Formula  Space group  Functional  Remark  Result
TiSn₂S₃Se₃  #156  PBE+D3(BJ)  -  cell volume 203.8 Å³; number of atoms in the cell 9
HfSn₅N₈  #166  r2SCAN  -  cell volume (hexagonal axes) 556.0 Å³; number of atoms in the cell 42; volume per atom 13.24 Å³
BaSc2O4  C2/c  r2SCAN  -  cell volume (Z = 12) 1174 Å³
LiGaC  P63/mmc  PET-OMAD-S (machine-learned potential)  -  cell volume (Z = 2) 73.59 Å³
LiAgCdSiSe₃Te  #1  optB86b-vdW  -  cell volume 209.2 Å³; number of formula units Z 1; volume per atom 26.15 Å³
Pt₂NiAl₃  #115  r2SCAN  -  cell volume 98.71 Å³; number of formula units Z 1; volume per atom 16.45 Å³
bismuth tellurium iodide (BiTeI)  #186  rVV10  -  cell volume 235.3 Å³; number of formula units Z 2
Na2PtS2  Immm  GAM  -  cell volume 207.4 Å³; number of atoms in the cell 10
YAgO2  P63/mmc  MACE-MPA-0 (machine-learned potential)  -  cell volume (Z = 2) 137.5 Å³
Nb5VRhNi  Pmm2  PET-OMat-S (machine-learned potential)  -  cell volume (8 atoms) 130.8 Å³
K₃TeO₄Cl  #215  PBEsol  -  cell volume (9 atoms) 204.2 Å³
CuMn₂Ti₂O₆(OH)₄  #14  PBE0  -  cell volume 341.2 Å³; number of atoms in the cell 38
HgCd₂STe₂  #8  r2SCAN  -  cell volume 381.7 Å³; number of atoms in the cell 12
Cs₃PO₃Se  #11  r2SCAN  -  cell volume (Z = 2) 415.7 Å³
Ni₄AuSn₃  #123  r2SCAN+rVV10  -  cell volume (8 atoms) 118.1 Å³
RuIn₃  #136  HSE06+D3  -  cell volume (16 atoms) 341.9 Å³
MgZn₃Se₂Te₂  #6  AM05  -  cell volume 216.6 Å³; number of formula units Z 1
Cs₂Ag₂ZrSe₄  #21  HSE06  -  cell volume (18 atoms) 592.4 Å³
β-bismuth orthotantalate  -  r2SCAN  -  cell volume 326.9 Å³; number of atoms in the cell 24
CuAu2Sb2  I4/mmm  PET-MAD-S 1.6 (machine-learned potential)  -  cell volume (10 atoms) 219.7 Å³
ordered In₀.₆₂₅Ga₀.₁₂₅Al₀.₂₅P₀.₇₅Sb₀.₂₅  #6  PBEsol  -  cell volume (16 atoms) 406.9 Å³
discandium carbide (Sc₂C)  #164  HSEsol  -  cell volume (3 atoms) 52.75 Å³; volume per atom 17.58 Å³
Ca₃Ga₂N₄  #15  r2SCAN  -  cell volume (Z = 4) 491.0 Å³
Cs₂TlInAs₂  #72  r2SCAN+rVV10  -  cell volume (24 atoms) 838.3 Å³
Ti₂Ru₄Ni₂Al₃Si  #107  PBEsol  -  cell volume (24 atoms) 311.5 Å³
face-centered cubic metallic silver  -  PBEsol  -  cell volume (4 atoms) 66.74 Å³
CrWPt₆  #187  MACE-MPA-0 (machine-learned potential)  -  cell volume 121.6 Å³; number of atoms in the cell 8
ordered Cd₀.₂Zn₀.₈S  #156  r2SCAN  -  cell volume 413.2 Å³; number of atoms in the cell 20
tetragonal platinous oxide  -  MACE-MPA-0 (machine-learned potential)  doubtful: it relaxed to a cell whose proportions differ from the given one's by over 8%  cell volume (Z = 2) 51.25 Å³
HfSi4C3Ge2  Cm  r2SCAN+rVV10  -  cell volume 292.0 Å³; number of atoms in the cell 20
zinc-blende mercury(II) selenide  -  r2SCAN  -  cell volume (8 atoms) 237.5 Å³
SrCaPI  #160  r2SCAN  -  cell volume (hexagonal axes, 12 atoms) 387.6 Å³